DFT results

With r2SCAN+rVV10, we obtain for monoclinic YBi2SbTe6 (space group Pm) a unit cell volume of 692.0 Å³ and a number of atoms in the cell of 20.
Calculations on rhombohedral niobium vanadium molybdenum carbide Nb2VMoC4 (space group R3m) with GGA-PBEsol yield a volume of the conventional unit cell (hexagonal axes) of 245.7 Å³ and a number of formula units Z of 3.
Calculations on La6RhPd3 (space group P21/c) with r²SCAN yield a cell volume (20 atoms) of 602.8 Å³.
With GGA-PBEsol, we obtain for monoclinic Zn3AsI3 (space group Pm) a cell volume (7 atoms) of 211.1 Å³.
With r2SCAN+rVV10, we obtain for monoclinic Ag2HgSnTe3S (space group Cm) a cell volume of 491.4 Å³ and a number of atoms in the cell of 16.
With optB88-vdW, we obtain for Janus SnSSe (space group P3m1) a volume of the unit cell (3 atoms) of 76.48 Å³.
With HSE, we obtain for monoclinic cesium aluminum thorium selenide Cs23AlTh12Se36 (space group Cm) a unit cell volume (144 atoms) of 5525 Å³.
With LDA, we obtain for tetragonal lithium sodium tantalum sulfide Li2NaTaS4 (space group P-42m) a cell volume (8 atoms) of 234.7 Å³ and a volume per atom of 29.33 Å³.
With SevenNet-0 (machine-learned potential), we obtain for tetragonal lanthanum palladium iridium germanide LaPdIrGe2 (space group I-4m2) a volume of the unit cell of 194.7 Å³ and a number of atoms in the cell of 10.
Calculations on hexagonal potassium niobium sulfide KNbS2 (space group P-6m2) with GGA-PBEsol yield a unit cell volume (4 atoms) of 77.96 Å³.
With GGA-PBEsol, we obtain for La4Y2Sb3P (space group Amm2) a unit cell volume of 575.9 Å³, a number of atoms in the cell of 20 and a volume per atom of 28.80 Å³.
Calculations on Sc2RuP (space group Amm2) with HSEsol yield a unit cell volume of 136.3 Å³ and a number of atoms in the cell of 8.
Calculations on rhombohedral potassium erbium sulfide KErS2 (space group R-3m) with r²SCAN yield a unit-cell volume (hexagonal axes) of 303.1 Å³, a number of atoms in the cell of 12 and a volume per atom of 25.26 Å³.
With GGA-PBEsol, we obtain for orthorhombic intermetallic Zr3Bi2Ga (space group Cmcm) a unit cell volume (24 atoms) of 555.6 Å³.
Calculations on hexagonal indium tantalum sulfide InTaS2 (space group P63/mmc) with r²SCAN yield a conventional cell volume (8 atoms) of 167.7 Å³.
Calculations on CrPtPdCu (space group F222) with GGA-PBEsol yield a conventional cell volume of 214.1 Å³ and a number of formula units Z of 4.
With r²SCAN, we obtain for cubic BaFeO3 (space group Pm-3m) a unit-cell volume (5 atoms) of 61.15 Å³.
Calculations on Ba2NdBiO6 (space group C2/m) with r²SCAN yield a conventional cell volume of 334.2 Å³, a number of atoms in the cell of 20 and a volume per atom of 16.71 Å³.
Calculations on monoclinic intermetallic Ni3Cu2Al (space group C2/m) with EAM (force field) (remark: doubtful) yield a unit-cell volume of 150.3 Å³ and a number of atoms in the cell of 12.
With GGA-PBEsol, we obtain for Mg2NiN2 (space group C2/m) a unit cell volume of 234.8 Å³ and a number of atoms in the cell of 20.
With r²SCAN, we obtain for cubic intermetallic CrMnBe4 (space group F-43m) a cell volume V of 219.8 Å³ and a number of formula units Z of 4.
Calculations on 9R-BaGeO3 with HSE yield a cell volume (hexagonal axes) of 584.9 Å³ and a number of atoms in the cell of 45.
Calculations on tetragonal intermetallic Ag4AuSnBi2 (space group P-4m2) with GGA-PBEsol yield a unit cell volume of 167.1 Å³ and a number of atoms in the cell of 8.
With r²SCAN, we obtain for cotunnite-type CaF2 a volume of the unit cell (Z = 4) of 147.2 Å³.